First-principles data

C₁₀H₈F₃NO (No. 2) | r2SCAN+rVV10 shifted to the HSE06 gap | index of refraction at 20° to the b-axis for a wavelength of 589 nm: 1.51 | refractive index at 589 nm at 43° to the c axis: 1.83 | refractive index at 589 nm at 50° to the c axis: 1.94
Ca₄N₂Se (No. 227) | r2SCAN+rVV10 | magnetic moment per atom: 0.00 μ_B/atom
Sn₅Al₄Li₉ (No. 164) | r2SCAN meta-GGA (remark: elastically unstable) | stiffness coefficient c11: 68.4 GPa | stiffness coefficient c12: 27.3 GPa | stiffness coefficient c13: 16.4 GPa | stiffness coefficient c33: 59.0 GPa | stiffness coefficient c44: -2.0 GPa | stiffness coefficient c14: -10.6 GPa
Ga₈SbP₇ (No. 216) | a fit to the RPA's screening (on r2SCAN's bands) | inverse range of the dielectric screening: 1.24 Å⁻¹
MoInO₄F (No. 12), P = 1.5 GPa | vdW-DF3-opt2 | mean atomic volume: 15.4 Å³ per atom
Nb₃Ti₃GeSi₂ (No. 189) | SG4 | density of states N(E) averaged over approximately EF ± 0.2 eV: 0.821 states/eV per atom
NaPSe₄ (No. 40) | r2SCAN+rVV10 | hole eff. mass (a direction): 0.11 m₀ | hole effective mass along [010]: 1.4 m₀ | hole effective mass along c: 3.1 m₀
InTi₄N (No. 12) | r2SCAN meta-GGA | shear modulus: 58 GPa | E-modulus: 151 GPa
CeBa₂Br₈ (No. 12) | r2SCAN+rVV10 shifted to the HSE06 gap | calculated onset–gap separation (E_onset − E_gap): 0.33 eV | optical absorption edge at 10 μm⁻¹ (direct transitions only): 2.77 eV | direct optical absorption coefficient α at λ = 589 nm: 0.00 per μm | theoretical maximum power conversion efficiency of a 0.5 μm thick solar cell from direct absorption: 12.8 %
C₁₆H₂₀Cl₂NiO₁₀ (No. 2) | r2SCAN+rVV10 | magnetic moment per atom: 0.04 μ_B/atom
pyrochlore Mn₂Gd₂O₇ | PBE+U | magnetic moment per atom: 1.82 μ_B/atom
Al₄Y₄O₁₁ (No. 6), hole carriers | HSE06 + spin-orbit coupling | thermopower S with 1e+18 carriers/cm³ at 600 K: 611 μV K⁻¹ | thermopower S with 1e+19 carriers/cm³ at 600 K: 414 μV K⁻¹ | thermopower S with 1e+20 carriers/cm³ at 600 K: 223 μV K⁻¹ | thermopower S with 1e+21 carriers/cm³ at 600 K: 66 μV K⁻¹
Al₃FeZr₂ (No. 194) | optB86b-vdW (remark: not the ground state) | density of states N(E) averaged over approximately EF ± 0.4 eV: 0.944 states/eV per atom | spin polarization ratio near the Fermi energy: 6.05 %
Rh₂SrH₇ (No. 65) | r2SCAN meta-GGA | average Bader charge of Sr: 1.55 e | average Bader charge of Rh: 0.14 e | average Bader charge of H: -0.26 e
V2PtGa (P4/mmm) | HSE06 hybrid DFT | density of states N(E) averaged over approximately EF ± 0.2 eV: 0.631 states/eV per atom | avg. Fermi velocity vF: 4.652 10⁵ m/s
AuAgCs₂Cl₆ (No. 139), neutral Ag vacancy (V_Ag), silver-rich environment | r2SCAN+rVV10 | formation energy: 1.64 eV
CuNb₂Hf (No. 131) | derived from Eliashberg theory (on r2SCAN's linear response, with PBEsol's spin-orbit correction) | thermodynamic critical field Hc at 0 K: 172 mT
Ra₂CmMoO₆ (No. 139) | HSE06 hybrid DFT | calculated direct gap Eg^dir: 1.01 eV
HfV2InC (P4/mmm) | PBEsol+DMFT | highest long-lived on-site d-electron moment in the paramagnetic (PM) phase: 0.447 μB | maximum equal-time d-shell moment: 1.911 μB | quasiparticle mass enhancement 1/Z: 1.393
Ir₃Ca₂As₄ (No. 69) | r2SCAN meta-GGA | real part ε1 of the complex permittivity for 633 nm light: 15 | imaginary part of the dielectric function at 633 nm: 16
Te₂O₃F₂ (No. 2), under biaxial strain of +2% in the (001) plane | RS-DDH | calculated minimum direct band gap: 5.665 eV
Cu2PtRuO5 (P2/m) | r2SCAN meta-GGA | mass per unit volume: 7.42 g/cm3 | decomposition energy (negative if stable): 215 meV atom⁻¹ | cohesive energy per atom: 4.43 eV atom⁻¹ | DOS at EF: 0.53 per eV per atom
Ba2AgTaO6 (Fm-3m) | r2SCAN meta-GGA | stiffness coefficient c11: 238 GPa | stiffness coefficient c12: 88.4 GPa | stiffness coefficient c44: 70.2 GPa
SnV₂O₆ (No. 162), spin-polarized, FM | TM | density of states N(E) averaged over approximately EF ± 0.4 eV: 0.437 states/eV per atom | spin polarization ratio near the Fermi energy: 92.77 % | largest local spin magnetic moment μ_spin: 0.951 μB
HgBaGe₂O₆ (No. 15) | r2SCAN meta-GGA | mass per unit volume: 6.01 g/cm3 | decomposition energy (negative if stable): 49 meV atom⁻¹ | cohesive energy per atom: 4.57 eV atom⁻¹
Hf2Au2InGa (R3m), 2 + 2 superlattice | r2SCAN meta-GGA | mass per unit volume: 12.31 g/cm3 | average nearest-neighbor distance: 2.708 angstrom | lattice parameter a: 4.468 angstrom | unit-cell edge length c: 43.80 angstrom | avg. distance from In to its 4 NNs: 2.762 angstrom | avg. distance from Ga to its 4 NNs: 2.712 angstrom
CH₁₀AlFN₂O₆P₂ (No. 63), substitutional Cl on the O site (Cl_O), at (x, y, z) = (0.17, 0.61, 0.25), Wyckoff 8g | r2SCAN+rVV10 with HSE06 band edges | zero-phonon line for hole capture in charge state -1: 4.22 eV | reorganisation energy λ for hole capture by a centre of charge -1: 1.57 eV | Eem (radiative h⁺ capture, initial charge -1): 2.65 eV | emission bandwidth at 300 K for hole capture by a center of charge -1: 0.90 eV
HgCdSe (62.5% Hg)/HgMgSe (68.75% Hg) interface, pseudomorphic on GaSb(001) | HSE06 + spin-orbit coupling | conduction band lineup (Hg₀.₆₈₇₅Mg₀.₃₁₂₅Se measured from Hg₀.₆₂₅Cd₀.₃₇₅Se): 0.270 eV | valence band lineup (Hg₀.₆₂₅Cd₀.₃₇₅Se measured from Hg₀.₆₈₇₅Mg₀.₃₁₂₅Se): 0.144 eV | calculated band gap Eg of Hg₀.₆₂₅Cd₀.₃₇₅Se: 0.292 eV | calculated band gap Eg of Hg₀.₆₈₇₅Mg₀.₃₁₂₅Se: 0.707 eV
ZnTi₅Sb₃ (No. 193) | r2SCAN meta-GGA | electric field gradient Vzz at Zn: -1.88 ×10²¹ V/m² | ηQ(Zn): 0.00 | magnitude of CQ(Zn): 5.56 MHz | highest-frequency Zn NQR line: 1.67 MHz | electric field gradient Vzz at Sb: -6.84 ×10²¹ V/m² | ηQ(Sb): 0.70
FeNF₂ (No. 12) | r2SCAN+U+rVV10 | saturation magnetisation μ_0M_s: 0.73 T
SnCdCuAgSe₄ (No. 82) | r2SCAN meta-GGA | shear modulus: 17 GPa | E-modulus: 46 GPa
LaNiAl4 (Cmcm) | r2SCAN meta-GGA | imaginary dielectric function ε2 (interband only) at 0.5 eV: 68 | imaginary dielectric function ε2 (interband only) at 0.75 eV: 45 | imaginary dielectric function ε2 (interband only) at 1 eV: 34 | imaginary dielectric function ε2 (interband only) at 1.25 eV: 31 | imaginary dielectric function ε2 (interband only) at 1.5 eV: 28 | imaginary dielectric function ε2 (interband only) at 2 eV: 24